Simulation summary

hybrid DFT (HSE06) predicts that Zn vacancy in MgZnSe2 [Pmc21] (remark: further charges may be stable) has a trap level E_t − E_v (0/2+) of 0.70 eV, a trap depth E_c − E_t (0/2+) of 2.30 eV, a trap level E_t − E_v (-/0) of 1.06 eV, a trap depth E_c − E_t (-/0) of 1.94 eV, a trap level E_t − E_v (2-/-) of 1.19 eV and a trap depth E_c − E_t (2-/-) of 1.81 eV. DFT (r2SCAN) gives IrSc6As2 [P-62m] a spectral width of the hyperbolic regime of 0.00 eV and an absorptive part ε_2 of the interband dielectric function averaged from 800 to 2500 nm of 30. DFT (r2SCAN) predicts that Cu2FeLa8 [C2/m] has a maximum spin moment within an atomic sphere of 0.90 Bohr magnetons. hybrid DFT (HSE06) gives AlInTi2C [P4/mmm] (remark: doubtful: it includes the strain energy of another functional's geometry) an E_f of -0.37 eV atom⁻¹. r2SCAN+rVV10 predicts that Al0.55B0.45O1.5 glass (remark: a learned potential made the glass; this method failed its lab check; its conductivities tend to be low) has an Allen–Feldman thermal conductivity κ_AF at T = 100 K of 0.441 W/(m K), an Allen–Feldman thermal conductivity κ_AF at T = 150 K of 0.655 W/(m K), an Allen–Feldman thermal conductivity κ_AF at T = 200 K of 0.815 W/(m K), an Allen–Feldman thermal conductivity κ_AF at T = 250 K of 0.933 W/(m K), an Allen–Feldman thermal conductivity κ_AF at T = 400 K of 1.14 W/(m K) and an Allen–Feldman thermal conductivity κ_AF at T = 500 K of 1.21 W/(m K). DFT (r2SCAN) gives Zn5Pd6Si [Immm] an average Pd Bader charge of -0.50 e, an average Zn Bader charge of 0.46 e and an average Si Bader charge of 0.68 e. r2SCAN+U gives VNiMg30O32 [P4/mmm] a mean Bader basin volume V_Bader of Mg of 4.5 Å³, a mean Bader basin volume V_Bader of Ni of 8.6 Å³, a mean Bader basin volume V_Bader of V of 9.4 Å³ and a mean Bader basin volume V_Bader of O of 13.9 Å³. r2SCAN with spin–orbit coupling predicts that GaInTe3 [Cc] (remark: The undoped crystal's own electrons and holes change the coefficient by 10 μV/K or more up to 10¹⁸ per cm³ at 900 K, and the second set's often at heavier doping and lower temperature too. Those values hang on the gap, and on giving electrons and holes the same relaxation time. r2SCAN usually makes a gap too narrow. HSE06 gives these bands a gap of 1.18 eV) has a thermoelectric power of the undoped crystal along its lowest-resistivity direction at 600 K of -53 uV/K, a thermoelectric power of the undoped crystal along its lowest-resistivity direction at 900 K of -146 uV/K, a zero-doping Seebeck coefficient at 600 K in the second most conductive principal direction of -250 uV/K, a zero-doping Seebeck coefficient at 900 K in the second most conductive principal direction of -130 uV/K, an intrinsic S at T = 600 K along the principal axis with the smallest σ of -30 uV/K and an intrinsic S at T = 900 K along the principal axis with the smallest σ of -62 uV/K. r2SCAN+rVV10 gives C10H18N2O7 [Pc] an occupation n_2p per C atom of 2.5, a band center ε_2p − E_VBM of occupied C states of -5.25 eV, an occupation n_1s per H atom of 0.6, a band center ε_1s − E_VBM of occupied H states of -5.36 eV, an occupation n_2p per O atom of 4.7 and a band center ε_2p − E_VBM of occupied O states of -2.82 eV. DFT (r2SCAN) gives In3HfSc12 [P4/mmm] an occupation n_3d per Sc atom of 1.8, a barycentre of the filled part of the Sc 3d band referenced to the Fermi energy of -1.00 eV, an occupation n_5d per Hf atom of 3.2, a barycentre of the filled part of the Hf 5d band referenced to the Fermi energy of -0.89 eV, an occupation n_5s per In atom of 1.3 and a barycentre of the filled part of the In 5s band referenced to the Fermi energy of -5.85 eV. r2SCAN+rVV10 gives C17H19Co [P21] an E_f of 0.01 eV atom⁻¹. DFT (PBEsol) predicts that Mg4Sr3Ge4 [Immm] has an electrical resistivity of a square nanowire 8 nm wide at 300 K of 89.5 μΩ-cm. r2SCAN+rVV10 predicts that InGeTe3 [P-31m] (temp. 600 K) has a cubic-to-harmonic force ratio in percent at classical thermal displacements of 28, a percentage share of four-phonon interactions in the scattering of heat-conducting phonons of 12 and a wave-like tunneling share of κ_L in percent of 14. DFT (r2SCAN) gives WTa4C5 [R-3m] an EFG tensor eigenvalue V_zz for W of -6.22 ×10²¹ V/m² and a (V_xx − V_yy)/V_zz at the W site of 0.00. DFT (r2SCAN) predicts that SnCuIrRh [F-43m] has an occupation n_4d per Rh atom of 8.5, a barycentre of the filled part of the Rh 4d band referenced to the Fermi energy of -2.50 eV, an occupation n_5d per Ir atom of 8.3, a barycentre of the filled part of the Ir 5d band referenced to the Fermi energy of -2.75 eV, an occupation n_3d per Cu atom of 9.7 and a barycentre of the filled part of the Cu 3d band referenced to the Fermi energy of -2.40 eV. DFT (r2SCAN) gives Al3Pt5 [Pbam] a plasma frequency of 3.75 eV, a v_F,rms of 5.21 ×10⁵ m/s, a figure of merit ρ_0λ of 20.2 ×10⁻¹⁶ Ω m², an ω_p,min of 3.15 eV, a maximum plasma energy ħω_p of 4.54 eV and a resistivity–mean free path product along the best axis of 15.5 ×10⁻¹⁶ Ω m². DFT (r2SCAN) gives SrBa3N2F2 [Cm] an upper limit of the phonon spectrum of 452 cm-1, a maximum longitudinal phonon frequency at the Gamma point of 451 cm-1, a mean vibrational frequency of 158 cm-1, a Debye temperature θ_D from the average phonon frequency of 303 K, a widest gap in the phonon density of states of 0 cm-1 and a vibrational energy at 0 K of 29.4 meV atom⁻¹. DFT (r2SCAN) predicts that Ca2Rh3PtSn4 [P-4m2] has an electronic density of states N(E_F) with SO coupling of 0.61 per eV per atom. r2SCAN+rVV10 predicts that SnRbH [P2_1/m] has a m_dh* of 2.3 m₀, a valence-band effective DOS at 300 K of 9e+19 cm^-3 and a splitting of the top two valence bands of 0.40 eV. DFT (r2SCAN) gives the (011) RhW surface [Pmma] a work function of 4.60 eV. DFT (r2SCAN) gives ReLiNaCl6 [P-31c] a V/N of 23.4 A^3/atom. DFT (r2SCAN) gives SbBO4 [I4_1/amd] a splitting of the top two valence bands of 0.36 eV. LDA (VWN) predicts that ZrSn2S4Se2 [P3m1] has a calculated E_g (direct) of 1.030 eV. PBEsol+D3(BJ) gives Zn2CaSrCl8 [I-4] a V/N of 22.9 A^3/atom. DFT (r2SCAN) gives Sc2AsP [R-3m] (remark: metallic, and in good metals electrons carry most of the heat) a ratio of bulk modulus to shear modulus of 1.50, a speed of longitudinal sound waves of 6.66 km s⁻¹, a transverse wave speed c_T of 3.96 km s⁻¹, a mean sound velocity v_m of 4.38 km s⁻¹, a T_D of 484 K and a minimum phonon thermal conductivity of 1.1 W/(m K). DFT (r2SCAN) gives Rh2YB [P6_222] an optical reflectivity R at 450 nm of 47 %, an optical reflectivity R at 550 nm of 52 %, an optical reflectivity R at 633 nm of 53 % and an optical reflectivity R at 650 nm of 52 %. DFT (r2SCAN) predicts that Na3CeRh2Se6 [C2/m] has a d_NN(Rh–Se) of 2.55 angstrom, a d_NN(Na–Se) of 2.82 angstrom and a d_NN(Ce–Se) of 2.91 angstrom. r2SCAN with HSE06 band edges gives Li on Mg's site in MgCd2ZnO4 [Imma] (in the growth that favours it most) a defect formation energy ΔH_D,q (q = +1, E_F = E_V) of 1.61 eV, a defect formation energy ΔH_D,q (q = 0, E_F = E_V) of 1.58 eV and a defect formation energy ΔH_D,q (q = -1, E_F = E_V) of 1.62 eV. r2SCAN+rVV10 predicts that C21H28Cl6O3 [P1] has an occupation n_2p per C atom of 2.8, a band center ε_2p − E_VBM of occupied C states of -5.11 eV, an occupation n_1s per H atom of 0.7, a band center ε_1s − E_VBM of occupied H states of -5.40 eV, an occupation n_2p per O atom of 4.5 and a band center ε_2p − E_VBM of occupied O states of -4.93 eV. DFT (r2SCAN) gives Ag3Ti2 [P4/nmm] an optical reflectivity R at 450 nm of 45 %, an optical reflectivity R at 550 nm of 52 %, an optical reflectivity R at 633 nm of 58 % and an optical reflectivity R at 650 nm of 58 %. hybrid DFT (HSE06) gives SnGa2F8 [P-3m1] a calculated lowest direct bandgap of 4.07 eV, a calculated band gap in the presence of spin-orbit coupling of 3.86 eV and a calculated smallest same-k valence-to-conduction gap with SOC of 4.05 eV. DFT (r2SCAN) gives Al4Th8H11 [P-42m] a density of states at the Fermi level of 0.27 per eV per atom.